{"formula": "Nb₂O₂(Se₂O₅)(SeO₃)₂", "sg": "Pc, no. 7", "xc": "DFT (r2SCAN)", "ν of the strongest IR band [1/cm]": 611, "highest infrared intensity among the vibrational modes [km/mol]": 4158, "total infrared absorption intensity [km/mol]": 26205, "highest polar LO phonon frequency [1/cm]": 975}
{"formula": "AgScZrS4", "sg": "Imma", "xc": "DFT (r2SCAN)", "ν of the strongest IR band [1/cm]": 152, "highest infrared intensity among the vibrational modes [km/mol]": 1147, "total infrared absorption intensity [km/mol]": 4777, "highest polar LO phonon frequency [1/cm]": 368}